Formula, Space group, System, Theory, Remark, Energy of substitution [eV]
delafossite AgInO2, R-3m, "Bi substituting for Ag, 1 in 7", rev-vdW-DF2, doubtful: it includes the strain energy of another functional's geometry, 0.35
lead diselenide, "I4/mcm, tetragonal", "Sb-on-Se substitution (Sb(Se)), on 1 of 16 sublattice sites", optB88-vdW, doubtful: it includes the strain energy of another functional's geometry, 0.85
Zn2SiO4, I-42d, "B substituting for Zn, 1 in 12", PBEsol, doubtful, 0.97
ZnGePAs, Cc, "S substituting for P, 1 in 8", PET-OMat-S (machine-learned potential), -, -0.02
Be₂GeSiP₄, "I-4, tetragonal", "S-on-P substitution (S(P)), on 1 of 16 sublattice sites", revTPSS, doubtful: it includes the strain energy of another functional's geometry, 0.32
BaInSnH, P3m1, "Si substituting for In, 1 in 9", HSE06, doubtful, 1.15
baddeleyite-type titanium dioxide, -, "Fe-on-Ti substitution (Fe(Ti)), on 1 of 16 sublattice sites", HSE06, -, 6.67
lithium niobite, "P6₃/mmc, hexagonal", "Pt-on-Li substitution (Pt(Li)), on 1 of 8 sublattice sites", HSE06, -, 5.89
Ti₃Mo₁₃, "Amm2, orthorhombic", "Nb-on-Mo substitution (Nb(Mo)) (site 6 of 7), on 1 of 26 sublattice sites", vdW-DF3-opt2, doubtful: it includes the strain energy of another functional's geometry, 0.02
Hf2PdNi3Al2, P-4m2, "Mn substituting for Ni (site 2 of 3), 1 in 12", r²SCAN+rVV10, -, 0.90
ytterbium nickel borocarbide, "I4/mmm, tetragonal", "P-on-C substitution (P(C)), on 1 of 5 sublattice sites", r²SCAN+SOC, doubtful: it includes the strain energy of another functional's geometry, 1.26
LaRhAsO, "P4/nmm, tetragonal", "Pb-on-As substitution (Pb(As)), on 1 of 8 sublattice sites", mBEEF, doubtful: it includes the strain energy of another functional's geometry, 1.18